Calculated properties

crystal & symmetry & method & remark & maximum zone-center phonon frequency (no LO-TO splitting) [1/cm] \\
\hline
VSb₂ & I4/mcm & HSE06 & without LO-TO splitting & 263 \\
TaVMn & Imma & HSE06 & without LO-TO splitting & 414 \\